Simulation summary

amorphous In52Sn32W16 oxide by r2SCAN+rVV10 (remark: a learned potential made the glass) → density (d) 6.803 g/cm3, modulus of elasticity 103.234 GPa, average cation coordination 5.691, average bond length d_avg 2.084 angstrom, per-atom formation energy -1.867 eV per atom